DFT results

crystal, space group, case, method, remark, result, observed
NiAg2Mn2O6, R3, at 2 GPa, AM05, -, largest atomic spin magnetic moment 2.591 μ_B, -
ZnCoS2, P-4m2, on the lattice of ZnCoSe2, HSE12s, -, largest atomic spin magnetic moment 2.659 μ_B, -
C10H14N4NiO10, P-1, -, HLE17, -, largest atomic spin magnetic moment 1.620 μ_B, -
C4H10Br2CuN10, P-1, under 8 GPa, rVV10, -, largest atomic spin magnetic moment 0.519 μ_B, -
FeSO4, Pmn21, -, LDA+U, not the ground state, largest atomic spin magnetic moment 3.801 μ_B, "FeSO4 (CrVO4 type, Cmcm): ordered moment = 4.1 μB (for Fe)"
C6H8Cl6Cu2N4, P-1, -1.6% equibiaxial strain in (001), M11, not the ground state, largest atomic spin magnetic moment 0.742 μ_B, -
rhodochrosite (MnCO3), -, "ε_[0001] = +2%, uniaxial", LDA+U, -, largest atomic spin magnetic moment 4.508 μ_B, "unstrained MnCO3 (calcite, R-3c): ordered moment = 5 μB (for Mn)"
CuPbF6, R-3, -, hybrid DFT (HSE06), -, largest atomic spin magnetic moment 0.874 μ_B, -
Ba3Tb2O5Cl2, I4/mmm, +1.2% equibiaxial strain in (110), DFT (PBEsol), -, "largest atomic spin magnetic moment 5.764 μ_B; ΔE vs. the undeformed cell 2.411 meV per atom; average in-plane normal stress (+ tensile, − compressive) 1.572 GPa", -
CaAl2O4, P21/m, "Nb substituting for Al (site 2 of 2), 1 out of 8", vdW-DF-cx, "doubtful: differences from other cells or methods may come from unequal k-meshes, smearings or other settings", largest atomic spin magnetic moment 1.260 μ_B, -